DFT results

DFT-r2SCAN predicts that Pd₈Ge₃Si (space group Pmm2) has a unit cell volume of 177.6 Å³ and a number of formula units Z of 1.
DFT-r2SCAN gives Y₂AgAu₂ (space group I4/mmm) a unit cell volume (10 atoms) of 222.6 Å³.
r2SCAN+D3(BJ)-ATM predicts that Rb₂AgRhH₆ (space group P3̄m1) has a unit cell volume (10 atoms) of 159.3 Å³.
MACE-MPA-0 (machine-learned potential) gives RbAuS (space group P6̄m2) a unit cell volume of 85.76 Å³ and a number of atoms in the cell of 3.
optB88-vdW predicts that Y₃N₂ (space group P3̄m1) has a unit cell volume (5 atoms) of 91.69 Å³ and a volume per atom of 18.34 Å³.
HSE06+D3 predicts that antifluorite Na₂Te has a unit cell volume of 353.5 Å³ and a number of formula units Z of 4.
DFT-PBEsol predicts that UNiGa₅ (space group P4/mmm) (remark: not the ground state) has a unit cell volume (7 atoms) of 116.6 Å³.
DFT-r2SCAN predicts that LaTiIr (space group P4/nmm) has a unit cell volume (6 atoms) of 134.0 Å³.
r2SCAN+D4 predicts that Ga₂AlSe₃Br₂ (space group P3̄m1) has a unit cell volume of 431.8 Å³ and a number of atoms in the cell of 16.
MACE-MPA-0 (machine-learned potential) predicts that Sc3TiN4 (space group Pm-3m) has a unit cell volume (8 atoms) of 87.59 Å³.
DFT-r2SCAN predicts that ZnBeSi₂N₄ (space group Pc) has a unit cell volume of 148.8 Å³ and a number of formula units Z of 2.
DFT-r2SCAN predicts that Cs₂TiClBr₅ (space group I4mm) has a unit cell volume of 620.7 Å³ and a number of atoms in the cell of 18.
DFT-PBE gives Sn (space group Pm-3m) a unit cell volume (1 atom) of 29.29 Å³.
DFT-r2SCAN gives Ni₇Al₃ (space group C2/m) a unit cell volume of 221.6 Å³ and a number of formula units Z of 2.
MACE-MPA-0 (machine-learned potential) predicts that BaPdSiGe₂ (space group I4mm) has a unit cell volume of 216.7 Å³, a number of atoms in the cell of 10 and a volume per atom of 21.67 Å³.
DFT-r2SCAN predicts that MgSeO₃ (space group Pnma) has a unit cell volume of 227.6 Å³ and a number of atoms in the cell of 20.
rev-vdW-DF2 predicts that Sn₄SeS₃Te₄ (space group Cm) has a unit cell volume of 675.8 Å³ and a number of formula units Z of 2.
DFT (LDA) gives LiBaAs (space group P6̄m2) a unit cell volume of 76.48 Å³ and a number of formula units Z of 1.
PET-OMat-S (machine-learned potential) predicts that Ta₂Pt (space group I4/mmm) has a unit cell volume (6 atoms) of 102.7 Å³.
DFT-PBEsol gives Ag2GeS3 (space group Cmc21) a unit cell volume (Z = 4) of 517.9 Å³.
DFT-r2SCAN predicts that Ti₂Pt₂Ag₂InAl (space group P4̄m2) has a unit cell volume of 130.9 Å³, a number of formula units Z of 1 and a volume per atom of 16.37 Å³.
DFT-r2SCAN predicts that LaNiSn3 (space group Cmmm) has a unit cell volume of 488.2 Å³ and a number of formula units Z of 4.
DFT-PBEsol gives Zn₃TeS₂ (space group I2₁2₁2₁) a unit cell volume (24 atoms) of 472.5 Å³.
DFT-r2SCAN gives Ag₃In (space group Fmmm) a unit cell volume (32 atoms) of 587.5 Å³.